At the rSCAN level, Li2CuAs (space group P63/mmc) (remark: doubtful: it includes the strain energy of another functional's geometry) shows an enthalpy of formation of -0.6 eV per atom.
According to PBEsol, SnHfO4 (space group Cmmm) has an enthalpy of formation of -2.7 eV per atom.
According to PBE, the yttrium chromium germanide YCr₂Ge₂ (space group I4/mmm, #139) has an enthalpy of formation of -0.4 eV per atom.
At the PBE level, Y2HfB6 (space group R-3m) shows an enthalpy of formation of -0.7 eV per atom.